Calculated properties

According to r²SCAN, 237Np Mössbauer spectroscopy of NpLa3O4Cl4 (P4mm) has a Np isomer shift relative to NpAl2 of 30 mm/s.

At the r²SCAN level, ZnHgNa2F8 (P-1) shows an electron band mass of 37.00 m_e.

According to r²SCAN, ZnNa2SiO4 (Pc) has a largest electro-optic tensor element r_ij of 0.95 pm/V, a maximum n³r of 4.06 pm/V and a largest n³r divided by the dielectric constant along the field of 0.68 pm/V.

At the HISS level, Sn4VTe10 (P-3m1) (uniaxial strain ∥ [11-20]: -1%) shows a magnetic moment per atom of 0.13 μB/atom.